First-principles data

formula; space group; theory; result
RbCdYF6; P312, no. 149; r2SCAN; "volume of the conventional unit cell 179.7 Å³; number of formula units Z 1"
Hf3V2C4N; R3m, no. 160; r2SCAN; "volume of the conventional unit cell (hexagonal axes) 329.2 Å³; number of formula units Z 3"
SrTa2O6; P-31m, no. 162; r2SCAN+rVV10; "volume of the conventional unit cell 127.9 Å³; number of formula units Z 1"
Li2ScBiS4; C2/m, no. 12; vdW-DF; "volume of the conventional unit cell (Z = 2) 335.9 Å³; volume per atom 20.99 Å³"